First-principles data

At the r²SCAN level, a chemically disordered alloy of NiGa0.5Al0.5 [Pm-3m] shows a volume of 11.8 Å³ per atom.